First-principles data

formula, symmetry, system, method, result
orthorhombic PdP2O6 (010), Pmna, "top layer half a layer of Pd, then 2 O, from the bulk band edges", HSE, VBM depth below vacuum 8.35 eV
triclinic C16H20CoO10, P-1, -, r2SCAN+rVV10, per-atom electron population of the occupied O(2p) states 4.8; O 2p-band center vs. VBM (occupied states) -5.45 eV
monoclinic Cs3KLi2P2, Pm, "+1.12% shear, axes [001] and [010]", r²SCAN, frequency of the lowest Γ-point optical mode (negative values denote imaginary frequencies) 38.02 1/cm; direction-averaged optical dielectric constant 5.471; orientationally averaged refractive index in the long-wavelength limit 2.339
monoclinic CaP2N4, Cc, -, r²SCAN, band-gap shift per unit pressure 28.4 meV/GPa; theoretical V(dE_g/dV) -3.18 eV; theoretical direct-gap volume deformation potential a_V -3.02 eV; B 112 GPa
monoclinic Rb2TlAs, P21/m, -, HSE, theoretical electronic band gap 0.93 eV
tetragonal CeMg5Ru2, P42/ncm, -, r²SCAN, electric field gradient V_zz at Ru 17.7 ×10²¹ V/m²; Ru quadrupolar asymmetry parameter η_Q 0.42; magnitude of the Ru quadrupole coupling constant 197 MHz; max. NQR freq. (Ru) 57.1 MHz
orthorhombic Rb5AsSe4Cl2, Amm2, -, r2SCAN+rVV10, energy above the convex hull 71 meV/atom; crystal binding energy relative to isolated atoms 3.07 eV atom⁻¹; calculated density 3.35 g/cm^3
tetragonal Tl2TaSCl5, I4mm, -, r2SCAN+rVV10 shifted to the HSE06 gap, static refractive index n(0) 2.18; high-frequency relative permittivity 4.77; n at 589 nm 2.29; static electronic birefringence 0.097; Δn at 589 nm 0.134; V_d 15
Ba5Sr4, I4/mmm, "neutral Ba vacancy (next to 8 Ba), 27-atom cell", r²SCAN, average outward breathing displacement of the defect's nearest neighbours -0.133 Å; maximum displacement of a host atom from its unrelaxed position 0.203 Å
monoclinic AgGaTeSe, Cc, silver vacancy (V_Ag), r2SCAN+rVV10 with HSE06 band edges, transition level ε(0/1−) measured from the VBM 0.03 eV; transition level ε(0/1−) measured down from the CBM 1.26 eV
orthorhombic Sc3InO, Cmcm, -, r²SCAN, Fermi-level DOS projected onto Sc 3d orbitals (per eV per Sc atom) 0.53; Fermi-level DOS projected onto In 5s orbitals (per eV per In atom) 0.005; Fermi-level DOS projected onto In 5p orbitals (per eV per In atom) 0.21; Fermi-level DOS projected onto O 2p orbitals (per eV per O atom) 0.025
rhombohedral Ta2Nb5Co6, R-3m, -, r²SCAN, mean Bader atomic volume of tantalum 15.7 Å³; mean Bader atomic volume of niobium 15.0 Å³; mean Bader atomic volume of cobalt 13.4 Å³